formula & space group & case & theory & result \\
\hline
tungsten dioxydichloride (WO$_2$Cl$_2$) & Pmc2$_1$ & Nb-for-W substitution (NbW) & r2SCAN+rVV10 with HSE06 band edges & zero phonon line (electron capture at charge 0) 2.07 eV; relaxation energy (electron capture at charge 0) 1.39 eV; mean phonon energy (electron capture at charge 0) 36 meV; lower bound on the Huang Rhys factor (electron capture at charge 0) 38.9; emission peak if radiative (electron capture at charge 0) 0.68 eV \\
Ca2V2O7 & C2/m & Mo on V's site & r2SCAN with HSE06 band edges & zero phonon line (hole capture at charge 0) 3.74 eV; relaxation energy (hole capture at charge 0) 0.60 eV; mean phonon energy (hole capture at charge 0) 89 meV; lower bound on the Huang Rhys factor (hole capture at charge 0) 6.8; emission peak if radiative (hole capture at charge 0) 3.14 eV \\
polonium dioxide (PoO$_2$) & Fm$\bar{3}$m & interstitial Po (Po$_{i}$) & r2SCAN with HSE06 band edges & zero phonon line (electron capture at charge +5) 1.65 eV; relaxation energy (electron capture at charge +5) 0.20 eV; emission peak if radiative (electron capture at charge +5) 1.45 eV; emission width at 300 K (electron capture at charge +5) 0.37 eV \\
3C-silicon carbide & - & La-for-Si substitution (LaSi) & DD-RSH-CAM & zero phonon line (hole capture at charge -1) 1.54 eV; relaxation energy (hole capture at charge -1) 0.50 eV; mean phonon energy (hole capture at charge -1) 63 meV; lower bound on the Huang Rhys factor (hole capture at charge -1) 7.9; classical barrier to nonradiative capture (hole capture at charge -1) 0.54 eV; emission peak if radiative (hole capture at charge -1) 1.04 eV \\